DFT results

Compound	Symmetry	Functional	Result
MoCo	R-3m	r2SCAN + SOC	magnetic anisotropy constant 0.24 MJ/m³; magnetic anisotropy energy 0.040 meV per magnetic atom; magnetic anisotropy field 1.2 T; magnetic hardness parameter 1.08; bound on the energy product 53 kJ/m³; spin magnetisation 0.52 T
FeNi5Rh4	C2/m, #12	r2SCAN + SOC	magnetic anisotropy constant 1.00 MJ/m³; magnetic anisotropy energy 0.13 meV per magnetic atom; magnetic anisotropy field 2.5 T; magnetic hardness parameter 1.11; bound on the energy product 204 kJ/m³; spin magnetisation 1.01 T
HfZr2Co2	P4/mbm, #127	r2SCAN + SOC	magnetic anisotropy constant 2.16 MJ/m³; magnetic anisotropy energy 0.59 meV per magnetic atom
Li3Cr3GeO8	R-3m	r2SCAN + SOC	magnetic anisotropy constant 0.21 MJ/m³; magnetic anisotropy energy 0.060 meV per magnetic atom
MnGa2Se2S2	C2, #5	r2SCAN + SOC	magnetic anisotropy constant 0.021 MJ/m³; magnetic anisotropy energy 0.021 meV per magnetic atom
full-Heusler Fe2TaGa	-	r2SCAN + SOC	magnetic anisotropy constant 1.99 MJ/m³; magnetic anisotropy energy 0.33 meV per magnetic atom
La3MnAl3Si2	P-62m, #189	r2SCAN + SOC	magnetic anisotropy constant -0.059 MJ/m³; magnetic anisotropy energy -0.074 meV per magnetic atom
SrNiRuAs2	I-4m2, #119	r2SCAN + SOC	magnetic anisotropy constant -0.22 MJ/m³; spin magnetisation 0.06 T
Zr6CrRu5	Immm, #71	r2SCAN + SOC	magnetic anisotropy constant 0.097 MJ/m³; magnetic anisotropy energy 0.13 meV per magnetic atom; spin magnetisation 0.11 T
TaFeCoZn	F-43m	r2SCAN + SOC	magnetic anisotropy constant 1.67 MJ/m³; magnetic anisotropy energy 0.27 meV per magnetic atom
MgMnGe	Pnma, #62	r2SCAN + SOC	magnetic anisotropy constant 0.13 MJ/m³; magnetic anisotropy energy 0.043 meV per magnetic atom
Sc3Ni8Ir	R3m, #160	r2SCAN + SOC	magnetic anisotropy constant 1.69 MJ/m³; magnetic anisotropy energy 0.18 meV per magnetic atom; spin magnetisation 0.20 T
CrRuRh2	Pmm2	r2SCAN + SOC	magnetic anisotropy constant 0.34 MJ/m³; magnetic anisotropy energy 0.11 meV per magnetic atom
MnIr6Ga5	Cmmm, #65	r2SCAN + SOC	magnetic anisotropy constant 0.67 MJ/m³; magnetic anisotropy energy 0.69 meV per magnetic atom; magnetic anisotropy field 5.0 T; magnetic hardness parameter 2.76; bound on the energy product 22 kJ/m³; spin magnetisation 0.33 T
HgMnCl4	R-3m, #166	r2SCAN + SOC	magnetic anisotropy constant -0.15 MJ/m³; magnetic anisotropy energy -0.13 meV per magnetic atom; spin magnetisation 0.40 T
LaCrFeC2	I-4m2, #119	r2SCAN + SOC	magnetic anisotropy constant 1.04 MJ/m³; magnetic anisotropy energy 0.21 meV per magnetic atom; magnetic anisotropy field 5.4 T; magnetic hardness parameter 2.34; bound on the energy product 48 kJ/m³; spin magnetisation 0.49 T
RbTl2MnCl5	I4/mcm, #140	r2SCAN + SOC	magnetic anisotropy constant 0.021 MJ/m³; magnetic anisotropy energy 0.033 meV per magnetic atom
MnTeSe4	C2/m, #12	r2SCAN + SOC	magnetic anisotropy constant 0.57 MJ/m³; magnetic anisotropy energy 0.52 meV per magnetic atom; magnetic anisotropy field 6.0 T; magnetic hardness parameter 3.51; bound on the energy product 12 kJ/m³; spin magnetisation 0.24 T
V3RhAu	I4mm	r2SCAN + SOC	magnetic anisotropy constant 0.10 MJ/m³; magnetic anisotropy energy 0.044 meV per magnetic atom
C15H13Br2MnN3	P-1	r2SCAN + SOC	magnetic anisotropy constant 0.015 MJ/m³; magnetic anisotropy energy 0.034 meV per magnetic atom
Zn4MnTe5	I-4	r2SCAN + SOC	magnetic anisotropy constant 0.013 MJ/m³; magnetic anisotropy energy 0.024 meV per magnetic atom
Ni7IrPt4	P-3m1	r2SCAN + SOC	magnetic anisotropy constant 1.68 MJ/m³; magnetic anisotropy energy 0.23 meV per magnetic atom
HfCoCuGa	F-43m, #216	r2SCAN + SOC	magnetic anisotropy constant -0.75 MJ/m³; magnetic anisotropy energy -0.26 meV per magnetic atom
BaNiRuO6	C2, #5	r2SCAN + SOC	magnetic anisotropy constant 0.23 MJ/m³; magnetic anisotropy energy 0.18 meV per magnetic atom